| formula | case | functional | remark | mean surface energy [J/m²] | empty surface states below conduction bottom [eV] | mean tensile surface stress averaged over directions [N/m] |
|---|---|---|---|---|---|---|
| cubic Sn2K2O3(100) slab | outermost layer O, subsurface Sn4O2 and, on the other side, outermost layer K4O2, subsurface O | r2SCAN | The ionisation energy lies outside the usual range, so it may be wrong | 0.53 | 1.25 | 0.0 |